DFT-HSE06 predicts that BiAuO2 (010) in P2_1/m (10.9 Å film) has a computed band gap of 2.5 eV.
DFT-r2SCAN predicts that Al3AgY3Ge2 in P-62m has a reflectance (450 nm) of 56 %, a reflectance (550 nm) of 51 %, a reflectance (633 nm) of 54 % and a reflectance (650 nm) of 55 %.
DFT-r2SCAN predicts that Ce4O4S3 in Pbam (at 600 K) has a frequency below which heat is carried in 100 nm grains (50%) of 50 cm-1 and a frequency below which heat is carried in 100 nm grains (90%) of 160 cm-1.
DFT-r2SCAN predicts that AlGaN2(000-1) covered by YGe has an interface energy of 1.10 J/m².
DFT-r2SCAN gives ordered Cd0.25Zn0.75O in Pmn2_1 a mean Bader basin volume (Cd) of 16.4 Å³, a mean Bader basin volume (Zn) of 10.7 Å³ and a mean Bader basin volume (O) of 13.5 Å³.
r2SCAN shifted to the HSE06 gap gives IrSr3LiO6 in C2/c a computed onset above band gap of 0.02 eV, an onset of direct absorption at 10 per μm of 1.64 eV and an efficiency of an ideal solar cell 0.5 μm thick by direct absorption of 26.6 %.
r2SCAN+rVV10 gives Ba2AuP in Fm-3m a mean on site force constant (Ba) of 53 N/m, a mean on site force constant (Au) of 32 N/m and a mean on site force constant (P) of 51 N/m.
r2SCAN with spin–orbit coupling predicts that EuSrSi2N4 in I-4 has a spin magnetisation of 0.78 T.